crystal  space group  system  functional  result
orthorhombic CuPtRhS4  No. 74  evaluated at temperature T = 600 K  r²SCAN  κ_lat 8.1 W/(m K); kL (no isotope scattering) 8.1 W/(m K); phonon thermal conductivity for a grain size of 100 nm 4.6 W/(m K); lattice thermal diffusivity (D_lat) 3.5 mm²/s; constant-volume heat capacity 2.32 MJ/(m³ K); Cv-weighted anharmonic phonon linewidth as % of frequency 1.5
orthorhombic MnGa2TeO8  No. 65  evaluated at temperature T = 600 K  r²SCAN+U  κL along a 11 W/(m K); lattice thermal conductivity along the b axis 6.0 W/(m K); κph ∥ c 13 W/(m K)